{"formula": "hafnium zirconium oxide (HfZrO4)", "sg": "Pc", "case": "complex formed by an oxygen vacancy and a substitutional tungsten impurity at the hafnium site (V_O–W_Hf), long-range-ordered alloy", "xc": "r2SCAN meta-GGA", "metastable acceptor ionization energy (-/0) [eV]": 3.79, "metastable E(2-/-) - E_VBM [eV]": 3.70}
{"formula": "cubic Y2O3", "sg": "Ia-3", "case": "complex formed by a substitutional silicon impurity at the yttrium site and a substitutional aluminum impurity at the yttrium site (Si_Y–Al_Y)", "xc": "HSE06 hybrid DFT", "metastable E(0/+) - E_VBM [eV]": 4.94, "metastable donor ionization energy (0/+) [eV]": 0.72, "metastable acceptor ionization energy (-/0) [eV]": 4.61, "metastable E_CBM - E(-/0) [eV]": 1.05}
{"formula": "h-BN", "sg": "P63/mmc", "case": "complex formed by a nitrogen vacancy and a substitutional carbon impurity at the boron site (V_N–C_B)", "xc": "HSE06 hybrid DFT", "remark": "C_B–v_N can rearrange into a lower defect", "metastable acceptor ionization energy (-/0) [eV]": 4.29, "metastable E_CBM - E(-/0) [eV]": 1.27, "metastable E(2-/-) - E_VBM [eV]": 3.54, "metastable E_CBM - E(2-/-) [eV]": 2.01}
{"formula": "hexagonal La2O3", "case": "substitutional nitrogen impurity at the oxygen site (N_O)", "xc": "r2SCAN meta-GGA", "remark": "the host may rearrange around N_O(+2); N_O(+3) may not be converged", "metastable E(2+/3+) - E_VBM [eV]": 0.84}
{"formula": "alpha-Al2O3", "sg": "R-3c", "case": "interstitial H next to interstitial O", "xc": "r2SCAN meta-GGA", "metastable E(0/+) - E_VBM [eV]": 2.73, "metastable acceptor ionization energy (-/0) [eV]": 2.67, "metastable E(2-/-) - E_VBM [eV]": 6.94}
{"formula": "hafnium oxide (HfO2)", "sg": "Pca21", "case": "complex formed by a substitutional titanium impurity at the hafnium site and a substitutional aluminum impurity at the hafnium site (Ti_Hf–Al_Hf)", "xc": "r2SCAN meta-GGA", "remark": "Al_Hf–Ti_Hf(-8) may not be converged; some electrons of Al_Hf–Ti_Hf(-8) may be the host's own", "metastable E(8-/7-) - E_VBM [eV]": 4.90}
{"formula": "Si2N2O", "sg": "Cmc21", "case": "complex formed by an oxygen vacancy and a substitutional fluorine impurity at the oxygen site (V_O–F_O)", "xc": "HSE06 hybrid DFT", "metastable acceptor ionization energy (-/0) [eV]": 2.90, "metastable E_CBM - E(-/0) [eV]": 3.71}
{"formula": "alpha-quartz GeO2", "sg": "P3121", "case": "complex formed by an oxygen vacancy and a substitutional fluorine impurity at the oxygen site (V_O–F_O)", "xc": "r2SCAN meta-GGA", "remark": "F_O–v_O(+3) may not be converged", "metastable E(2+/3+) - E_VBM [eV]": 1.85}
{"formula": "wurtzite AlN", "sg": "P63mc", "case": "complex formed by a substitutional oxygen impurity at the nitrogen site and a substitutional oxygen impurity at the nitrogen site (O_N–O_N)", "xc": "r2SCAN meta-GGA", "metastable E(+/2+) - E_VBM [eV]": 3.76, "metastable E(0/+) - E_VBM [eV]": 3.71, "metastable acceptor ionization energy (-/0) [eV]": 4.85, "metastable E(2-/-) - E_VBM [eV]": 4.95}
{"formula": "β-Ga2O3", "sg": "C2/m", "case": "complex formed by a substitutional sulfur impurity at the oxygen site and a substitutional carbon impurity at the oxygen site (S_O–C_O)", "xc": "r2SCAN meta-GGA", "metastable E(2+/3+) - E_VBM [eV]": 0.74, "metastable E(+/2+) - E_VBM [eV]": 1.16, "metastable E(0/+) - E_VBM [eV]": 0.84}
{"formula": "zircon-type HfSiO4", "case": "complex formed by an interstitial hydrogen atom and a substitutional fluorine impurity at the oxygen site (H_i–F_O)", "xc": "HSE06 hybrid DFT", "remark": "some electrons of F_O–H_i(-4) may be the host's own", "metastable E(4-/3-) - E_VBM [eV]": 6.67, "metastable E_CBM - E(4-/3-) [eV]": 0.57}
{"formula": "4H-SiC", "case": "complex formed by a carbon interstitial and a silicon antisite on the carbon site (C_i–Si_C)", "xc": "HSE06 hybrid DFT", "remark": "Si_C–C_i(+4) has rearranged away from the named sites; Si_C–C_i(+4) may not be converged", "metastable E(3+/4+) - E_VBM [eV]": 1.47, "metastable E_CBM - E(3+/4+) [eV]": 1.67}
{"formula": "β-Si3N4", "sg": "P63/m", "case": "Ge on Si's site", "xc": "HSE06 hybrid DFT", "metastable acceptor ionization energy (-/0) [eV]": 5.65, "metastable E_CBM - E(-/0) [eV]": 0.13, "metastable E(2-/-) - E_VBM [eV]": 3.84, "metastable E_CBM - E(2-/-) [eV]": 1.94}
{"formula": "wurtzite ZnO", "sg": "P63mc", "case": "complex formed by a substitutional sodium impurity at the zinc site and a substitutional nitrogen impurity at the oxygen site (Na_Zn–N_O)", "xc": "r2SCAN meta-GGA", "metastable E(2+/3+) - E_VBM [eV]": -0.59, "metastable E(+/2+) - E_VBM [eV]": 0.37, "metastable E(0/+) - E_VBM [eV]": -0.51, "metastable acceptor ionization energy (-/0) [eV]": 0.25}
{"formula": "indium gallium zinc oxide (InGaZnO4)", "sg": "P2/m", "case": "complex formed by an interstitial hydrogen atom and an oxygen vacancy (H_i–V_O), long-range-ordered alloy", "xc": "r2SCAN meta-GGA", "metastable E(+/2+) - E_VBM [eV]": 0.04}
{"formula": "rutile SnO2", "case": "complex formed by an interstitial hydrogen atom and an oxygen vacancy (H_i–V_O)", "xc": "r2SCAN meta-GGA", "metastable E(2+/3+) - E_VBM [eV]": 1.11}
{"formula": "diamond-cubic Ge", "sg": "Fd-3m", "case": "Bi on Ge's site next to interstitial O", "xc": "r2SCAN meta-GGA", "remark": "the host may rearrange around Bi_Ge–O_i(-1)", "metastable acceptor ionization energy (-/0) [eV]": 0.19}
{"formula": "ZnTe", "sg": "F-43m", "case": "Te vacancy", "xc": "r2SCAN meta-GGA", "remark": "v_Te can rearrange into a lower defect", "metastable E(+/2+) - E_VBM [eV]": 1.24, "metastable E(0/+) - E_VBM [eV]": 0.29}
{"formula": "cubic Sc2O3", "case": "complex formed by a substitutional silicon impurity at the scandium site and a substitutional silicon impurity at the scandium site (Si_Sc–Si_Sc)", "xc": "HSE06 hybrid DFT", "remark": "some electrons of Si_Sc–Si_Sc(-4) may be the host's own", "metastable E(4-/3-) - E_VBM [eV]": 4.87, "metastable E_CBM - E(4-/3-) [eV]": 0.82}
{"formula": "monoclinic ZrO2", "sg": "P21/c", "case": "Ca on Zr's site next to Ge on Zr's site", "xc": "r2SCAN meta-GGA", "remark": "the host may rearrange around Ca_Zr–Ge_Zr(0)", "metastable acceptor ionization energy (-/0) [eV]": 0.72}
{"formula": "diamond cubic Si", "sg": "Fd-3m", "case": "Sb on Si's site next to interstitial Cl", "xc": "HSE06 hybrid DFT", "metastable E(0/+) - E_VBM [eV]": 0.57, "metastable donor ionization energy (0/+) [eV]": 0.58}
{"formula": "alpha-quartz SiO2", "sg": "P3221", "case": "substitutional carbon impurity at the silicon site (C_Si)", "xc": "PBE0", "remark": "some electrons of C_Si(-2) may be the host's own; the host may rearrange around C_Si(-2)", "metastable E(2-/-) - E_VBM [eV]": 7.76}